Calculated properties

When Ta2NbSi (Ama2) is calculated with OFR2, the cell volume V (Z = 4) is 261.8 Å³ and the volume per atom is 16.36 Å³.
When Sc4As3S (Cmmm) is calculated with LDA, the conventional cell volume (16 atoms) is 297.3 Å³.